Calculated properties

tetragonal Zr2CrIr2CuGa2 in P-4m2 by LDA (remark: another spin order may be lower) → net moment 1.54 μB/formula unit
monoclinic PtRuSiS3 in P21 by r²SCAN → net moment 0.00 μB/formula unit
antifluorite potassium hexabromorhenate(IV) by LDA (remark: not the ground state) → net moment 3.00 μB/formula unit
rhombohedral HfTiMoC3 in R-3m by r²SCAN → net moment 0.00 μB/formula unit
rhombohedral NiScO3 in R3 by r²SCAN → net moment 1.0 μB/formula unit
cubic Hf3InN in Pm-3m by r²SCAN → net moment 0.00 μB/formula unit
orthorhombic chromium pentafluoride in Pbcm by r2SCAN+U+rVV10 → net moment 0.00 μB/formula unit
monoclinic Hf2MnAs2 in Cm by GGA-PBEsol (remark: another spin order may be lower) → net moment 2.14 μB/formula unit
tetragonal HfZrCu2Sn8Sb4 in I4/mmm by r²SCAN → net moment 0.00 μB/formula unit
orthorhombic MoNiSi in Pnma by r²SCAN → net moment 0.00 μB/formula unit
monoclinic SrLaNiTaO6 in Cm by r2SCAN+U → net moment 0.4 μB/formula unit
Fr3CoBr5 in I4/mcm by r2SCAN+U+rVV10 → net moment 3.00 μB/formula unit
trigonal TiV3S2Se4Te2 in P3m1 by rev-vdW-DF2 (remark: another spin order may be lower) → net moment 2.19 μB/formula unit
orthorhombic Li2Mg2AlP3 in Imm2 by r²SCAN → net moment 0.00 μB/formula unit
monoclinic Sr3YbLu8O16 in Pm by HSE → net moment 0.00 μB/formula unit
U2PN2 in P-3m1 by r2SCAN-L → net moment 2.99 μB/formula unit
boehmite (aluminium oxyhydroxide) in Cmc21 by r2SCAN+rVV10 → net moment 0.00 μB/formula unit
TlAlF6 in R-3 by r2SCAN+rVV10 → net moment 0.00 μB/formula unit
CrN in I4/mmm by PW91 → net moment 0.00 μB/formula unit
tetragonal Pb2SnRuO6 in P4/mmm by GGA-PBEsol (remark: doubtful; another spin order may be lower) → net moment 1.16 μB/formula unit
TiMnCrO6 in P312 by SCAN+rVV10 (remark: not the ground state) → net moment 5.00 μB/formula unit
hexagonal MoReS4 in P-6m2 by rev-vdW-DF2 → net moment 0.40 μB/formula unit